Calculated properties

compound; symmetry; system; method; remark; result
rhombohedral Y₈BSe₄S₃; R3̄m, rhombohedral; -; r2SCAN meta-GGA; -; bulk modulus 86 GPa
Mg₀.₅Zn₀.₅TiO₃; R3̄, rhombohedral; random alloy; r2SCAN meta-GGA; -; energy of formation -2.95 eV per atom
B-ended NbB₂(0001)–Sn(100) interface; -; -; r2SCAN+rVV10; -; "work of separation 1.68 J/m²; contact angle 0 degrees; spacing 2.38 Å"
monoclinic Pb₂Nb₂O₇; C2/m, monoclinic; -; r2SCAN meta-GGA; -; hole mass (harmonic mean over directions) 0.727 m_e
Ag2Al2TeS3; C2; -; r2SCAN meta-GGA; -; mean electron mass 0.24 electron masses
orthorhombic Bi₂W₂O₉; Pbcn, orthorhombic; Bi-on-W antisite defect; r2SCAN with HSE06 band edges; -; "zero phonon line (electron capture at charge 0) 2.87 eV; relaxation energy (electron capture at charge 0) 1.24 eV; mean phonon energy (electron capture at charge 0) 55 meV; lower bound on the Huang Rhys factor (electron capture at charge 0) 22.6; classical barrier to nonradiative capture (electron capture at charge 0) 0.53 eV; emission peak if radiative (electron capture at charge 0) 1.62 eV"
SrPdP; P-6m2; -; r2SCAN meta-GGA; -; resistivity times mean free path along worst axis 76.2 ×10⁻¹⁶ Ω m²
Ca3NbN3; Cmcm; at 600 K; r2SCAN meta-GGA; -; "lattice thermal conductivity 3.2 W/(m K); isotopically pure lattice thermal conductivity 3.2 W/(m K); lattice thermal conductivity in 100 nm grains 2.5 W/(m K); lattice thermal diffusivity 1.4 mm²/s; isochoric heat capacity 2.30 MJ/(m³ K); heat capacity weighted anharmonic linewidth percent of frequency 4.5"
monoclinic RbK₂TlCl₄; P2/m, monoclinic; -; rSCAN; doubtful: it includes the strain energy of another functional's geometry; energy of formation -1.94 eV per atom
trigonal SrLa₄Ti₄O₁₅; P3̄c1, trigonal; -; r2SCAN meta-GGA; -; "density 6.08 g/cm³; energy above competing phases 9 meV/atom; cohesive energy 6.89 eV/atom"
trigonal Nb₃Fe₈Ir; P3m1, trigonal; -; r2SCAN meta-GGA; -; "states at Fermi level with spin-orbit coupling 1.04 per eV per atom; cohesive energy with spin-orbit coupling 5.26 eV/atom"
tetragonal Mg₃HfIn₄; I4/mmm, tetragonal; -; r2SCAN meta-GGA; -; "nearest neighbours (Hf–In) 3.11 Å; nearest neighbours (Mg–In) 3.11 Å"
tetragonal ScRh₂Pt; P4/mmm, tetragonal; -; r2SCAN meta-GGA; -; "colour CIELAB (L*) 81; colour CIELAB (a*) 12; colour CIELAB (b*) 4; colour CIELAB (C*) 13"
triclinic C₃₀H₂₄CuN₆O₁₀S₂; P1̄, triclinic; -; r2SCAN+rVV10; -; net moment 0.01 μB per atom
orthorhombic UO₂Cl₂; Pnma, orthorhombic; H at an interstitial site; DD-RSH-CAM; -; "transition level above valence band (+1/0) 1.61 eV; transition level below conduction band (+1/0) 3.78 eV"
tetragonal Ba₂CaMg₃; P4/mmm, tetragonal; -; r2SCAN meta-GGA; -; "mean Bader basin volume (Ba) 36.2 Å³; mean Bader basin volume (Ca) 19.2 Å³; mean Bader basin volume (Mg) 45.8 Å³"